Computed values

r2SCAN run on europium silicide EuSi [Cmcm, no. 63] finished: C11 = 90.5 GPa, C12 = 32.5 GPa, C13 = 29.4 GPa, C22 = 104 GPa, C23 = 23.9 GPa, C33 = 126 GPa
r2SCAN run on Mg4In3Bi [Pmma] finished: C11 = 60.3 GPa, C12 = 37.5 GPa, C13 = 40.2 GPa, C22 = 55.8 GPa, C23 = 37.2 GPa, C33 = 58.4 GPa